DFT results

HSE06+D3 gives orthorhombic CrSnAs2 (I212121) a mass per unit volume of 5.61 g/cm³ and a decomposition energy (negative if stable) of 179 meV/atom.
r2SCAN meta-GGA gives Ti3GaO (Cmcm) a mass per unit volume of 5.67 g/cm³, a decomposition energy (negative if stable) of -21 meV/atom, an E_coh of 5.40 eV atom⁻¹ and a Fermi-level density of states of 0.65 per eV per atom.
r²SCAN+rVV10 gives KGaGeAs2 (R3m) a mass per unit volume of 4.40 g/cm³, a decomposition energy (negative if stable) of 17 meV/atom and an E_coh of 3.26 eV atom⁻¹.
r2SCAN meta-GGA predicts that hexagonal V3Se4 (P63/m) has a mass per unit volume of 5.19 g/cm³, a decomposition energy (negative if stable) of 51 meV/atom, an E_coh of 4.44 eV atom⁻¹ and a Fermi-level density of states of 0.23 per eV per atom.
r2SCAN meta-GGA predicts that LiMg4CrF12 (P21212) has a mass per unit volume of 3.29 g/cm³, a decomposition energy (negative if stable) of 12 meV/atom and an E_coh of 4.85 eV atom⁻¹.
r²SCAN+rVV10 predicts that monoclinic Ag4NiTe4 (P21/m) has a mass per unit volume of 8.24 g/cm³, a decomposition energy (negative if stable) of 57 meV/atom, an E_coh of 3.15 eV atom⁻¹ and a Fermi-level density of states of 0.26 per eV per atom.
r²SCAN+U+rVV10 gives orthorhombic antimony(III) oxide (Pccn) a mass per unit volume of 5.94 g/cm³. In experiments on Sb2O3 (Pccn), the density is 5.67 g/cm³ (orthorhombic (valentinite), 298 K).
r2SCAN meta-GGA predicts that tetragonal pentaniobium trisilicide (I4/mcm) has a mass per unit volume of 7.07 g/cm³, a decomposition energy (negative if stable) of -61 meV/atom, an E_coh of 6.51 eV atom⁻¹ and a Fermi-level density of states of 0.37 per eV per atom. Experimentally, it has a density of 7.16 g/cm³.
r²SCAN+rVV10 gives tetragonal BeInGaSe4 (I-4) a mass per unit volume of 5.11 g/cm³, a decomposition energy (negative if stable) of 0 meV/atom and an E_coh of 3.68 eV atom⁻¹.
r²SCAN+rVV10 predicts that amorphous Si0.56Al0.44Ox (remark: a learned potential made the glass) has a dens. of 2.53 g/cm³.
r²SCAN+rVV10 predicts that tetragonal ordered Hg0.4Cd0.4Zn0.2Te (I-4m2) has a mass per unit volume of 6.63 g/cm³, a decomposition energy (negative if stable) of 11 meV/atom and an E_coh of 2.20 eV atom⁻¹.
r2SCAN meta-GGA predicts that orthorhombic Dy2Rh3Si5 (Ibam) has a mass per unit volume of 7.92 g/cm³.
DFT (PBEsol) predicts that tetragonal ScRuC2 (P4/nmm) has a mass per unit volume of 6.142 g/cm³, a mean distance to the closest neighbouring atom of 1.768 Å, a unit-cell parameter a of 3.555 Å, a c-axis lattice parameter of 7.275 Å and a mean bond length between the Ru site and its 4 nearest neighbours of 2.122 Å.
r2SCAN meta-GGA gives Hf5Bi2N3 (R-3m) a mass per unit volume of 13.93 g/cm³, a mean distance to the closest neighbouring atom of 2.431 Å, a unit-cell parameter a of 3.305 Å, a c-axis lattice parameter of 51.13 Å and a mean bond length between the Bi site and its 12 nearest neighbours of 3.190 Å.
r2SCAN meta-GGA predicts that monoclinic Ca2Nd2FeNb3O14 (P2/c) has a mass per unit volume of 5.43 g/cm³ and a decomposition energy (negative if stable) of 29 meV/atom.
r²SCAN+rVV10 predicts that amorphous Ta54Ba31Zr15 oxide (remark: a learned potential made the glass) has a mass density ρm of 6.743 g/cm³, a modulus of elasticity in tension of 72.065 GPa, a mean cation coordination number of 6.470, an average bond length of 2.309 Å and an E_form of -3.270 eV atom⁻¹.